Simulation summary

Formula & Symmetry & Method & Remark & Magnetic moment per formula unit [μB] \\
\hline
ZrBiBaRbCs2Te3 & P21/c, No. 14 & r²SCAN & - & 0.00 \\
PtSbAs & P213, No. 198 & r2SCAN+rVV10 & - & 0.00 \\
L12 Ni3Mn & Pm-3m, No. 221 & LDA & - & 4.07 \\
HoB12 (holmium dodecaboride) & Fm-3m, No. 225 & r²SCAN & 4f moments left out & 0.00 \\